compound	space group	method	E_form [eV per atom]	lab value
monoclinic TaRbSI4	C2, #5	r2SCAN meta-GGA	-1.13	-
VF2	P42/mnm	r2SCAN+U	-3.00	-
rhombohedral Ni3Mg2Si	R-3m, #166	r2SCAN+rVV10	-0.43	-
hexagonal CrScC2	P6_3/mmc, #194	r2SCAN meta-GGA	-0.39	-
monoclinic GePb3C3Sn	Cm, #8	HSE06 hybrid DFT	1.18	-
orthorhombic ZnMn5	Cmmm, #65	PET-OMat-S (machine-learned potential)	0.06	-
tetragonal CsBr2	I4/mmm, #139	r2SCAN+rVV10	-1.39	-
hexagonal LiRbS	P-6m2, #187	DFT-LDA	-1.27	-
beta-PbO	Pbcm	vdW-DF3-opt2	-1.21	formation enthalpy -215 kJ/mol, or -1.11 eV/atom (yellow, 298.15 K)
InAlS2	P3m1	vdW-DF-cx	-0.73	-
Ba3InO	Pm-3m	MACE-MPA-0 (machine-learned potential)	-1.25	-
orthorhombic Ni3Gd2Si5	Ibam, #72	r2SCAN meta-GGA	-0.79	-